compound, symmetry, system, theory, remark, result
amorphous Zr63Si29Y8 oxide, -, -, r2SCAN+rVV10, a learned potential made the glass; this method failed its lab check; its conductivities tend to be low, κ_AF at 100 K 0.428 W/(m K); κ_AF at 150 K 0.597 W/(m K); κ_AF at 200 K 0.715 W/(m K); κ_AF at 250 K 0.798 W/(m K); κ_AF at 400 K 0.934 W/(m K); κ_AF at 500 K 0.978 W/(m K)
amorphous Si35Ba33Al32 oxynitride with 24% N, -, -, r2SCAN+rVV10, a learned potential made the glass, density 3.933 g/cc; Young's modulus 79.066 GPa; mean cationic coordination number ⟨CN⟩ 5.167; mean bond length ⟨d⟩ 2.258 angstrom; energy of formation ΔE_f -2.717 eV atom⁻¹
cubic In2O3(110) grown on rhombohedral MgTiO3(10-14), -, -, r2SCAN+rVV10 with HSE06 band edges, -, valence band offset (In2O3 relative to MgTiO3) 0.77 eV; conduction band offset (In2O3 relative to MgTiO3) -1.89 eV
Sc2InN3, Immm, +3% uniaxial strain along [100], PBEsol on HSE06 bands + spin-orbit coupling, -, "directionally averaged electron mobility at 300 K 256.8 cm²/(V s); electron mobility along the stress direction at 300 K 278.3 cm²/(V s); electron mobility μ_e at 300 K averaged over directions normal to the stress axis 246.1 cm²/(V s); hole mobility μ_h at 300 K (averaged over directions) 121.8 cm²/(V s); 300 K mobility of holes in the loading direction 59.67 cm²/(V s); μ_p (⊥ stress, avg., 300 K) 152.9 cm²/(V s)"
Sc10Ga3Sb3, #189, -, DFT (r2SCAN), -, bulk elastic modulus 80 GPa
MgHgZn2S4, I-42m, "Hg vacancy, in the growth that favours it most", r2SCAN with HSE06 band edges, further charges may be stable, defect formation energy at mid-gap 1.88 eV
Ba6Si, #11, -, DFT (r2SCAN), -, formation energy from the elements -0.18 eV atom⁻¹
MnPd3Zn2, #65, -, DFT (r2SCAN), -, computed band-gap energy 0.00 eV
Pd3Pt2Al, Cmmm, -, DFT (r2SCAN), -, bulk elastic modulus 212 GPa
BaP8, #2, absolute temperature 600 K, DFT (r2SCAN), -, median mean free path of heat-carrying phonons 33 nm; median group velocity of heat-carrying phonons 2.6 km/s; median lifetime of heat-carrying phonons 11 ps
Hf3Ti2Ga3, #193, -, DFT (r2SCAN), -, magnitude of m_s(Ti) with SOC 0.56 μB; total spin mag. moment incl. SO coupling 1.63 μB per formula unit
BaZnCr2O8, #148, absolute temperature 600 K, DFT (r2SCAN), -, lattice thermal conductivity κ_L in the a direction 1.3 W/(m K); κ_L along b 1.3 W/(m K); c-axis lattice thermal conductivity 0.92 W/(m K)
Ta2VWN4, #156, "(0001) in-plane biaxial strain of -3.6%, no out-of-plane cell relaxation", MVS, -, mean density of states in a window of roughly ±0.2 eV centred on E_F 0.210 states/eV per atom
Sc6AgZn5, #65, -, DFT (r2SCAN), -, unscreened intraband plasma energy 3.97 eV; unscreened plasma energy (minimum over polarisation directions) 3.73 eV; lowest plasmon frequency 12.88 eV; α_s (opaque sample) 48 %; visible light transmittance of a 10 nm film 32 %; energy width ΔE of the hyperbolic window 0.00 eV
Zr2O(AsO4)2, #12, -, DFT (r2SCAN), -, "b-axis hole mass m_h,b 1.9 m_0; m_h* (19° from a) 8.3 m_0; valence-band hole effective mass at an angle of 19° to the reciprocal axis c* 15 m_0"
BaCuScS3, #63, absolute temperature 300 K, DFT (r2SCAN), -, frequency below which phonons contribute 50% of κ_L in 100 nm grains 77 cm⁻¹; frequency below which phonons contribute 90% of κ_L in 100 nm grains 194 cm⁻¹
Mg4SnTe5, #71, -, hybrid DFT (HSE06), -, computed minimum vertical band gap 1.420 eV
YMg3Cu3, #176, -, DFT (r2SCAN), -, "electron occupation of the 4d subshell per yttrium atom 2.6; yttrium 4d band centre (filled states only, Fermi level at zero) -2.34 eV; electron occupation of the 3d subshell per copper atom 9.8; copper 3d band centre (filled states only, Fermi level at zero) -3.25 eV"
AgZn2GaO4, #121, p-type conduction, r2SCAN + spin-orbit coupling, "The undoped crystal's own electrons and holes change the coefficient by 10 μV/K or more up to 10¹⁹ per cm³ at 600 K and up to 10²⁰ at 900 K, and the second set's often at heavier doping and lower temperature too. Those values, of which some even have their sign reversed, hang on the gap, and on giving electrons and holes the same relaxation time. r2SCAN usually makes a gap too narrow. HSE06 gives these bands a gap of 1.60 eV", peak thermoelectric power factor per relaxation time at 300 K 22 ×10¹⁰ W/(m K² s); peak thermoelectric power factor per relaxation time at 600 K 31 ×10¹⁰ W/(m K² s); peak thermoelectric power factor per relaxation time at 900 K 31 ×10¹⁰ W/(m K² s)
GaNbF6, P312, -, DFT (r2SCAN), -, shear modulus 3.3 GPa; Young's modulus 9.0 GPa; ν 0.37; density 3.25 g/cc; bulk modulus of elasticity 9.2 GPa; universal anisotropy index (5G_V/G_R + K_V/K_R − 6) 11
SnHg6S3Te4, #8, -, PET-MAD-S 1.6 (machine-learned potential), -, arithmetic mean of the Voigt and Reuss shear moduli 8.87 GPa; Hill-averaged Young's modulus 22.82 GPa; ν_VRH 0.286; aggregate compressional wave velocity V_P 2.002 km/s; transverse sound velocity v_t of the polycrystalline aggregate 1.095 km/s; Debye characteristic temperature from elastic data 115.8 K
Y6MgIn, #123, -, DFT (r2SCAN), -, "perceptual lightness L* 78; CIELAB a* (+ red, − green) 0.00; CIELAB b* 14; colour coordinate C* (CIELAB) 14"
ScZrN, #123, -, DFT (r2SCAN), -, formation energy from the elements -1.41 eV atom⁻¹
ScAlO3 perovskite, -, -, DFT (r2SCAN), -, rms vibrational amplitude of scandium along a single axis at T = 0 K 0.040 angstrom; rms vibrational amplitude of aluminum along a single axis at T = 0 K 0.041 angstrom; rms vibrational amplitude of oxygen along a single axis at T = 0 K 0.050 angstrom
LaMg3In4, #123, -, DFT (r2SCAN), -, mean net atomic charge of La from Bader analysis 1.13 e; mean net atomic charge of Mg from Bader analysis 1.31 e; mean net atomic charge of In from Bader analysis -1.27 e
Al4GeS7, #31, -, DFT (r2SCAN), -, volume per atom 23.9 Å3/atom
Ca6NiBi2, #189, -, r2SCAN+rVV10, -, formation energy from the elements -0.57 eV atom⁻¹
TiPt12In3, P4/mmm, -, DFT (r2SCAN), -, "perceptual lightness L* 85; CIELAB a* (+ red, − green) -2; CIELAB b* 4; colour coordinate C* (CIELAB) 5"
Ba3LaScS6, R-3c, -, r2SCAN+rVV10, -, rms vibrational amplitude of barium in the c direction at 298 K 0.097 angstrom; r.m.s. amplitude of thermal vibration of Ba transverse to the c-axis at T = 298 K 0.095 angstrom; rms vibrational amplitude of lanthanum in the c direction at 298 K 0.073 angstrom; r.m.s. amplitude of thermal vibration of La transverse to the c-axis at T = 298 K 0.092 angstrom; rms vibrational amplitude of scandium in the c direction at 298 K 0.076 angstrom; r.m.s. amplitude of thermal vibration of Sc transverse to the c-axis at T = 298 K 0.089 angstrom
RbLiLa2O4, #63, -, r2SCAN shifted to the HSE06 gap, -, refractive index in the long-wavelength limit 1.87; high-frequency dielectric constant 3.50; real part of the complex refractive index at 589 nm 1.90; long-wavelength birefringence 0.021; birefringence at a wavelength of 589 nm 0.023; constringence 36
MnGeP2 chalcopyrite, -, -, PBE+D3, D3 may have made this false, formation energy from the elements -0.13 eV atom⁻¹
V5W2Mo, #139, -, DFT (r2SCAN), -, electronic density of states at the Fermi level N(E_F) 1.06 per eV per atom